Computed values

| formula | functional | remark | phonon entropy at room temperature [k_B per atom] | zero-point vibrational energy [meV atom⁻¹] |
|---|---|---|---|---|
| amorphous Hf0.59La0.41O1.795 | r2SCAN+rVV10 | a learned potential made the glass | 2.75 | 59.9 |